First-principles data

We ran PBE bands corrected to HSE06 with PBE electron-phonon scattering, in energy-diffusion and device equations on 4 µm of 4H-Al3GaN4, doped to 2e15 cm⁻³ and found that its voltage at breakdown is 1840 V and its peak field Epk at the breakdown voltage is 4.66 MV/cm. We ran VASP (PBE) on a cubic (3C) SiC layer with a thickness of 20 µm and a doping density of 2 × 10¹⁵ cm⁻³ and found that its voltage at breakdown is 1160 V, its peak field Epk at the breakdown voltage is 0.928 MV/cm, its electric field for an electron ionisation coefficient of 10⁴ cm⁻¹ is 1.08 MV/cm and its electron drift velocity vn at electrical breakdown is 1.59 10⁷ cm/s. When 6 µm of 3C-C, doped to 4e15 cm⁻³ is calculated with VASP (PBE), the voltage at breakdown is 1310 V, the electron drift velocity vn at electrical breakdown is 1.67 10⁷ cm/s and the threshold energy for hole-initiated impact ionization is 6.28 eV.